AlAg3Sr3 (C2/m) / r²SCAN / DOS(EF) 0.63 per eV per atom